Simulation summary

r²SCAN predicts that CaNi5P3 (space group Cmcm) has a states at the Fermi level per eV per atom of its element (Ca 3d) of 0.22, a states at the Fermi level per eV per atom of its element (Ni 3d) of 0.51 and a states at the Fermi level per eV per atom of its element (P 3p) of 0.32.